Computed values

CoRh2O4 (Fd-3m), start: r²SCAN / spin-polarised G0W0 from r²SCAN / G0W0 quasiparticle energy of the lowest unoccupied d level measured from EC (r2SCAN start) 0.00 eV
rhombohedral copper(I) ferrite, start: r²SCAN / spin-polarised G0W0 from r²SCAN / G0W0 quasiparticle energy of the lowest unoccupied d level measured from EC (r2SCAN start) 0.00 eV